Computed values

formula, space group, case, theory, energy above the competing phase assemblage in the local-density approximation [meV/atom]
orthorhombic Dy₂Ni₃B₆, Cmmm, compare: mixture, LDA against the same mixture, -7
rhombohedral SrAg₄Sb₂, R-3m, compare: mixture, LDA against the same mixture, 19